DFT results

Crystal	Symmetry	Functional	Result
Li2Cu2TeO6	C2/m	DFT-r2SCAN	elastic constant C46 -8.2 GPa
Sc3Ni7P4	C2/m	DFT-r2SCAN	elastic constant C46 -6.6 GPa
Sc6C2SeS3	C2/m	DFT-r2SCAN	elastic constant C44 97.9 GPa; elastic constant C55 77.9 GPa; elastic constant C66 78.1 GPa; elastic constant C15 0.9 GPa; elastic constant C25 -4.6 GPa; elastic constant C35 1.6 GPa
Rb6Ba4Cu12Se13	Im-3	r2SCAN+rVV10	elastic constant C11 65.7 GPa; elastic constant C12 23.7 GPa; elastic constant C44 13.9 GPa